Simulation summary

NaGdHg2O4 (space group C2/c, No. 15) was studied in r²SCAN, where its bulk modulus B0 equals 40 GPa.

cristobalite-type BPO4 (space group I-4) (+1.5% biaxial strain in the (001) plane, other dimensions held) was studied in LDA, where its electron effective mass m* equals 0.67 m0.

Within r²SCAN, K2Se3 (space group Cmc21) is found to have a density of 3.39 g/cm3, an E_compound − E_competing phases of -30 meV atom⁻¹ and a cohesive energy Ec of 2.82 eV atom⁻¹. When it is measured, the density is 3.31 g/cm³ (directly measured, not X-ray density).

BaCu (space group P63/mmc, No. 194) was studied in r²SCAN, where its volume equals 36 Å³ per atom.